First-principles data

Task: estimate the r2SCAN meta-GGA result for Ba2CuTaS5 (space group Cmc21).
Answer: ħω_p 0.55 eV, rms electron group velocity at E_F 1.73 ×10⁵ m/s, interconnect figure of merit ρλ 302 ×10⁻¹⁶ Ω m², minimum unscreened plasma frequency 0.32 eV, largest intraband plasma frequency 0.82 eV and product of bulk resistivity and mean free path (ρ_0λ) along the optimal axis 156 ×10⁻¹⁶ Ω m²

Q: What does DFT-LDA give for CoGaGe (space group P4/nmm)?
A: The density of states N(E) averaged over approximately E_F ± 0.2 eV is 0.616 states/eV per atom and the spin polarization ratio near the Fermi energy is 6.02 %.

Task: estimate the r2SCAN+rVV10 result for Th3NbC4 (space group Pm-3m).
Answer: bulk modulus B_0 162 GPa

Q: What does r2SCAN with HSE06 band edges give for N at the S position in Cu2In2SeS3 (space group C2) (Wyckoff site 2b, x = 0, y = 0.21, z = 0.5, growth conditions minimizing the defect formation energy)?
A: The defect formation enthalpy with the Fermi energy at midgap is 2.67 eV.

Task: estimate the r2SCAN+rVV10 with HSE06 band edges result for a Cd-site vacancy in Cd2Ge2As3P (space group C2) (defect formation energy minimized over growth conditions) (remark: further charges may be stable).
Answer: defect formation energy of the +2 charge state for E_F at the valence band edge 2.51 eV, defect formation energy of the 0 charge state for E_F at the valence band edge 2.19 eV and defect formation energy of the -2 charge state for E_F at the valence band edge 2.34 eV

Task: estimate the r2SCAN meta-GGA result for NbPt12Zn3 (space group P4/mmm).
Answer: zz component of the Nb electric-field-gradient tensor in its principal axis system -0.10 ×10²¹ V/m² and quadrupole asymmetry parameter for niobium 0.00

Q: What does r2SCAN meta-GGA give for CuCrVS4 (space group Imma)?
A: The mean atoms-in-molecules (AIM) basin volume for Cu is 13.2 Å^3, the mean atoms-in-molecules (AIM) basin volume for Cr is 9.6 Å^3, the mean atoms-in-molecules (AIM) basin volume for V is 9.2 Å^3 and the mean atoms-in-molecules (AIM) basin volume for S is 21.9 Å^3.

Q: What does r2SCAN meta-GGA give for CaW4O12 (space group Im-3m)?
A: The formation energy is -2.5 eV per atom.